First-principles data

* intermetallic La4Ru2Pd (Fdd2): r²SCAN E_hull 32 meV/atom, crystal binding energy relative to isolated atoms 5.05 eV/atom, DOS at the Fermi level 0.61 per eV per atom, unrenormalized Sommerfeld coefficient γ0 10.01 mJ/(mol K²), calculated density 7.73 g/cm^3
* silver platinum selenide AgPt2Se3 (P-3m1): r²SCAN phonon entropy at 50 K 34.2 J/(mol K), phonon entropy at 100 K 88.8 J/(mol K), phonon entropy at 200 K 173.4 J/(mol K), phonon entropy at 298 K 229.2 J/(mol K), phonon entropy at 600 K 331.2 J/(mol K), phonon entropy at 1000 K 406.8 J/(mol K)
* CoPtNi2Al4 (P4mm): PBEsol+DMFT γel 15.832 mJ/(mol K²)
* intermetallic ZrTi2Ir3 (P4/mmm): r²SCAN E_hull 35 meV/atom, crystal binding energy relative to isolated atoms 7.02 eV/atom, DOS at the Fermi level 0.54 per eV per atom, unrenormalized Sommerfeld coefficient γ0 7.62 mJ/(mol K²), calculated density 13.43 g/cm^3, formation energy with SOC -0.942 eV/atom
* RbNdSe2 (R-3m): r2SCAN+rVV10 Cv (T = 50 K) 48.4 J/(mol K), Cv (T = 100 K) 80.4 J/(mol K), Cv (T = 200 K) 94.4 J/(mol K), Cv (T = 298 K) 97.2 J/(mol K), Cv (T = 600 K) 99.2 J/(mol K), Cv (T = 1000 K) 99.6 J/(mol K)
* La3Rh3Zn (Cmcm): r²SCAN E_hull 37 meV/atom, crystal binding energy relative to isolated atoms 4.96 eV/atom, DOS at the Fermi level 0.64 per eV per atom, unrenormalized Sommerfeld coefficient γ0 10.57 mJ/(mol K²), calculated density 8.34 g/cm^3
* strontium nickel iridium oxide Sr3NiIr2O9 (P-3m1): r2SCAN+U E_hull 25 meV/atom, DOS at the Fermi level 0.19 per eV per atom, unrenormalized Sommerfeld coefficient γ0 6.6 mJ/(mol K²), calculated density 7.66 g/cm^3, formation energy with SOC -1.977 eV/atom
* Sc6SiP2S3 (C2/m): r²SCAN E_hull 20 meV/atom, crystal binding energy relative to isolated atoms 5.50 eV/atom, DOS at the Fermi level 0.29 per eV per atom, unrenormalized Sommerfeld coefficient γ0 8.2 mJ/(mol K²), calculated density 3.39 g/cm^3
* yttrium molybdenum oxide Y2Mo2O7 (Fd-3m): PBEsol+DMFT γel 137.9 mJ/(mol K²)
* Ti2Ge3Si (C2221): r²SCAN phonon entropy at 50 K 9.0 J/(mol K), phonon entropy at 100 K 43.8 J/(mol K), phonon entropy at 200 K 114.6 J/(mol K), phonon entropy at 298 K 166.8 J/(mol K), phonon entropy at 600 K 266.4 J/(mol K), phonon entropy at 1000 K 342.0 J/(mol K)
* intermetallic Sc4RhGa3 (P4/mmm): r²SCAN E_hull 32 meV/atom, crystal binding energy relative to isolated atoms 4.51 eV/atom, DOS at the Fermi level 0.44 per eV per atom, unrenormalized Sommerfeld coefficient γ0 8.40 mJ/(mol K²), calculated density 5.63 g/cm^3
* BaPt(BO3)2 (R-3): r²SCAN phonon entropy at 50 K 15 J/(mol K), phonon entropy at 100 K 49 J/(mol K), phonon entropy at 200 K 114 J/(mol K), phonon entropy at 298 K 170 J/(mol K), phonon entropy at 600 K 301 J/(mol K), phonon entropy at 1000 K 415 J/(mol K)
* intermetallic CoPt (P-3m1), biaxially strained by +1% in the (0001) plane: PBEsol+DMFT γel 48.96 mJ/(mol K²)
* intermetallic Rh3CuAl4 (Pmmm): r²SCAN E_hull 40 meV/atom, crystal binding energy relative to isolated atoms 5.24 eV/atom, DOS at the Fermi level 0.38 per eV per atom, unrenormalized Sommerfeld coefficient γ0 7.28 mJ/(mol K²), calculated density 7.56 g/cm^3
* barium platinum germanide BaPt4Ge12 (Im-3): r²SCAN Cv (T = 50 K) 156 J/(mol K), Cv (T = 100 K) 304 J/(mol K), Cv (T = 200 K) 388 J/(mol K), Cv (T = 298 K) 406 J/(mol K), Cv (T = 600 K) 420 J/(mol K), Cv (T = 1000 K) 422 J/(mol K)
* Au3ZnGa2 (Pmmn): r²SCAN E_hull 20 meV/atom, crystal binding energy relative to isolated atoms 3.11 eV/atom, DOS at the Fermi level 0.20 per eV per atom, unrenormalized Sommerfeld coefficient γ0 2.82 mJ/(mol K²), calculated density 13.03 g/cm^3, formation energy with SOC -0.215 eV/atom